{"formula": "CsKCeF₆", "sg": "P-31c, trigonal", "xc": "r2SCAN meta-GGA", "size of the K NMR quadrupolar coupling CQ [MHz]": 2.42, "maximum potassium nuclear quadrupole resonance (NQR) frequency [MHz]": 1.21, "main component Vzz of the EFG tensor at Ce [×10²¹ V/m²]": 10.1, "electric field gradient asymmetry η at the cerium nucleus": 0.00, "main component Vzz of the EFG tensor at F [×10²¹ V/m²]": 2.24, "electric field gradient asymmetry η at the fluorine nucleus": 0.05}
{"formula": "La₂Pt₂Zn", "sg": "P4/mbm, tetragonal", "xc": "r2SCAN meta-GGA", "size of the Zn NMR quadrupolar coupling CQ [MHz]": 6.65, "maximum zinc nuclear quadrupole resonance (NQR) frequency [MHz]": 1.99}